| Compound | Space group | System | Theory | Result |
|---|---|---|---|---|
| CALYO | I4mm | electrons in the conduction band | r²SCAN with spin–orbit coupling | Seebeck coefficient at 300 K (doping 1e+18 per cm³) -428 μV/K; Seebeck coefficient at 300 K (doping 1e+19 per cm³) -236 μV/K; Seebeck coefficient at 300 K (doping 1e+20 per cm³) -81 μV/K |
| CaCdC2O6 | R-3 | Lu(Ca), 1 out of 4 | MACE-MPA-0 (machine-learned potential) | substitution energy -0.94 eV |